{"compound": "Ag3RhCl6", "space_group": "P-31c", "method": "r²SCAN", "cell volume V [Å³]": 447.8, "number of formula units Z": 2}
{"compound": "tin carbide (SnC)", "space_group": "P-4m2", "method": "LAK", "unit cell volume [Å³]": 152.6, "number of formula units Z": 4}